Calculated properties

1. Mg2SeS (P-4m2): DFT (r2SCAN) density 2.71 g/cm³, energy above competing phases 26 meV/atom, cohesive energy 3.77 eV/atom